[r2SCAN meta-GGA] Cu5Te4 (space group P3m1, no. 156), wavelength: 633, thickness: 10: b* = 5, CIELAB chroma C*ab = 9, total solar absorptance of a smooth, flat surface = 57 %, light transmittance τv of a layer of thickness 10 nm under daylight illumination = 60 %, hyperbolic bandwidth = 0.00 eV, reflectivity difference ΔR between polarisations at λ = 633 nm = 31 points